Simulation summary

Formula & Symmetry & Method & Result \\
\hline
Li2Mg2NiRhIn2 & P-4m2 & r2SCAN meta-GGA & distance between the nearest lithium and indium atoms 2.72 Å; distance between the nearest nickel and indium atoms 2.72 Å; distance between the nearest lithium and magnesium atoms 2.75 Å; distance between the nearest magnesium and rhodium atoms 2.75 Å \\
Cr4 Nb1 Zr1 & F-43m & r2SCAN meta-GGA & L* 85; a* coordinate in CIELAB color space -3; CIELAB b* (+ yellow, − blue) 5; CIELAB chroma C* 5 \\
Cr1 Fe1 O6 Te1 & P4$_{2}$nm & r2SCAN+U, quasi-harmonic to first order & directionally averaged coefficient of linear thermal expansion α$_{L}$ at room temperature from r2SCAN+U 4.7 10⁻⁶/K; linear expansion coefficient α averaged over 300–1000 K using r2SCAN with a Hubbard U correction 6.3 10⁻⁶/K; average Grüneisen parameter at room temperature (r2SCAN+U) 1.04; r2SCAN+U thermal pressure coefficient at room temperature 2.89 MPa/K \\
Cl7 K3 Th1 & Cm & r2SCAN+rVV10 & ΔE$_{hull}$ 32 meV per atom; cohesive energy E$_{c}$ 4.10 eV atom⁻¹; calculated density 2.81 g/cm^3; E$_{form}$ (SOC) -2.439 eV atom⁻¹ \\